Task: estimate the r²SCAN+rVV10 result for K₄La₃BiS₈ [No. 166].
Answer: E above hull 0.0 meV atom⁻¹, cohesion energy 4.61 eV atom⁻¹, ρ 3.82 g/cm³ and formation energy with SOC -1.869 eV atom⁻¹